1. Y3ScSi2 (space group Immm): r²SCAN conventional cell volume 290.5 Å³, number of atoms in the cell 12
2. Sb2Se3 (space group P-3m1): r2SCAN+rVV10 conventional cell volume (Z = 1) 138.5 Å³
3. Ag2 Ba1 S2 Se1 Te1 Zr1 (space group #1): GGA-PBEsol conventional cell volume (8 atoms) 212.4 Å³
4. Ir2 Mg1 Ta1 (space group #225): r²SCAN conventional cell volume (Z = 4) 247.8 Å³
5. Al3 As2 In1 Sb2 (space group #156): MACE-MPA-0 (machine-learned potential) conventional cell volume (8 atoms) 222.6 Å³
6. SrCu2O2 (space group I41/amd): r2SCANh conventional cell volume 291.0 Å³, number of formula units Z 4, volume per atom 14.55 Å³
7. AlB2-type chromium diboride: LDA (remark: doubtful) conventional cell volume (3 atoms) 21.49 Å³
8. Cs2K2MgIn2As4 (space group Pbcm): r2SCAN+rVV10 conventional cell volume 1442 Å³, number of formula units Z 4, volume per atom 32.78 Å³
9. Ti2PdNiSi4 (space group Pm): r²SCAN conventional cell volume 114.0 Å³, number of atoms in the cell 8, volume per atom 14.25 Å³
10. Au2 Nb2 Sr1 (space group #139): HSE conventional cell volume 220.9 Å³, number of formula units Z 2
11. In3 Lu5 (space group #193): r2SCANh conventional cell volume 431.2 Å³, number of atoms in the cell 16, volume per atom 26.95 Å³
12. CuS2 (copper disulfide) (space group #58): r²SCAN conventional cell volume 98.22 Å³, number of atoms in the cell 6
13. Cd1 Li2 S4 Sn1 (space group #121): r²SCAN conventional cell volume (Z = 2) 363.7 Å³
14. Ga2 Ir2 Mg1 Y1 (space group #164): HSE12s conventional cell volume 104.9 Å³, number of formula units Z 1
15. Al5 Cu1 Ir1 Ta1 (space group #156): PET-OMat-S (machine-learned potential) conventional cell volume (8 atoms) 126.4 Å³
16. Al2 B1 Ga1 N4 (space group #121): GGA-PBEsol conventional cell volume (16 atoms) 149.7 Å³, volume per atom 9.354 Å³
17. Au2 Mn1 Zr1 (space group #129): r²SCAN conventional cell volume (8 atoms) 144.7 Å³
18. Cr3 Pd1 (space group #223): GGA-PBEsol conventional cell volume (8 atoms) 97.18 Å³, volume per atom 12.15 Å³
19. Nb3 Si2 V3 (space group #155): MACE-MPA-0 (machine-learned potential) conventional cell volume (hexagonal axes) 355.6 Å³, number of atoms in the cell 24
20. Bi1 Cu6 In2 Sb1 (space group #187): MACE-MPA-0 (machine-learned potential) conventional cell volume 185.3 Å³, number of atoms in the cell 10, volume per atom 18.53 Å³
21. stannite Cu2HgGeTe4: HSE conventional cell volume 461.1 Å³, number of formula units Z 2
22. L11 PtAg: TPSS conventional cell volume (hexagonal axes) 95.70 Å³, number of formula units Z 3
23. Al4P3As (space group Amm2): LDA conventional cell volume 330.1 Å³, number of atoms in the cell 16
24. NaHSe (sodium hydrogen selenide) (space group #107): r2SCAN+rVV10 conventional cell volume 124.5 Å³, number of formula units Z 2
25. LiMgCd3InO6 (space group Fdd2): r²SCAN conventional cell volume 1126 Å³, number of formula units Z 8
26. Ca2 Pb1 Se2 Sr1 Te2 (space group #10): PET-MAD-S 1.6 (machine-learned potential) conventional cell volume (Z = 1) 251.4 Å³
27. Hf2OsAl3 (space group P63/mmc): rSCAN conventional cell volume (Z = 2) 199.0 Å³
28. Bi1 In1 N2 Sc4 (space group #38): PET-OMAD-S (machine-learned potential) conventional cell volume (Z = 2) 271.2 Å³, volume per atom 16.95 Å³
29. Ag8 Mg1 Sn2 (space group #12): PET-OMat-S (machine-learned potential) conventional cell volume 421.5 Å³, number of formula units Z 2
30. Co1 Ir1 Pt1 Ru1 Si8 (space group #25): GGA-PBEsol conventional cell volume 174.1 Å³, number of formula units Z 1
31. Hf2TiCN2 (space group P3m1): PET-OMat-S (machine-learned potential) conventional cell volume 67.84 Å³, number of atoms in the cell 6
32. TaPTe (space group C2/m): HSE conventional cell volume 233.0 Å³, number of formula units Z 4